First-principles data

## Zr6AuBi [Pm-3]
DFT (r2SCAN) results
cell volume: 175.4 Å³
number of formula units Z: 1
volume per atom: 21.92 Å³

## Tb2Ni2Al [Cmmm]
DFT (r2SCAN) results
cell volume (Z = 2): 191.9 Å³

## grumiplucite (Bi2HgS4) [C2/m]
r2SCAN+rVV10 results
cell volume (Z = 4): 709.8 Å³
volume per atom: 25.35 Å³

## Rb5NpS6 [C2/m]
r2SCAN+rVV10 results
cell volume: 761.8 Å³
number of atoms in the cell: 24

## rock salt SrO [Fm-3m]
SCAN+rVV10 results
cell volume: 136.5 Å³
number of atoms in the cell: 8
volume per atom: 17.06 Å³

## BeZn2F6 [C222]
DFT (r2SCAN) results
cell volume (Z = 2): 333.4 Å³

## BeCu2GeS4 [C2]
PET-MAD-S 1.6 (machine-learned potential) results
cell volume (16 atoms): 274.1 Å³

## LiMnN2 [Pna21]
DFT (r2SCAN) results
cell volume: 171.5 Å³
number of atoms in the cell: 16

## BaZrGe3O9 [P-6c2]
DFT (r2SCAN) results
cell volume (Z = 2): 438.5 Å³

## Zr2Zn2InAl [P-6m2]
DFT (r2SCAN) results
cell volume: 110.8 Å³
number of formula units Z: 1
volume per atom: 18.47 Å³

## NaYZrS4 [P2/m]
DFT (r2SCAN) results
cell volume (Z = 1): 169.3 Å³

## PbHg4Se5 [I-4m2]
DFT-PBEsol results
cell volume: 616.1 Å³
number of atoms in the cell: 20
volume per atom: 30.81 Å³

## AgBO2 [C2/c]
hybrid DFT (HSE06) results
cell volume (Z = 4): 201.0 Å³

## AlB5As6 [Pm]
DFT-PBE results
cell volume (12 atoms): 186.3 Å³
volume per atom: 15.53 Å³

## NiAs-type PtPb
DFT-PBE results
cell volume (4 atoms): 92.76 Å³

## KBaTi2O6 [Pmm2]
OFR2 results
cell volume: 123.9 Å³
number of atoms in the cell: 10

## AlNbO4 [Cmcm]
SevenNet-l3i5 (machine-learned potential) results
cell volume (Z = 4): 295.5 Å³

## Pb2RuSnO6 [I4/m]
MACE-MPA-0 (machine-learned potential) results
cell volume: 266.9 Å³
number of atoms in the cell: 20
volume per atom: 13.34 Å³

## PdCu5P [P4/mmm]
DFT (r2SCAN) results
cell volume: 90.26 Å³
number of formula units Z: 1

## vacancy-ordered double perovskite Cs2TeCl6
DFT (r2SCAN) results
cell volume (Z = 4): 1182 Å³

## TaNbRuCo3 [R3m]
DFT-PBEsol results
cell volume (hexagonal axes): 232.9 Å³
number of atoms in the cell: 18
volume per atom: 12.94 Å³

## Si2Ge3 [R3m]
hybrid DFT (HSE06) results
cell volume (hexagonal axes, 30 atoms): 648.4 Å³

## Pb2Sn2SeTe3 [C2/m]
DFT (r2SCAN) results
cell volume: 515.4 Å³
number of formula units Z: 2

## VPd2Cd [Cmmm]
SevenNet-0 (machine-learned potential) results
cell volume: 127.2 Å³
number of formula units Z: 2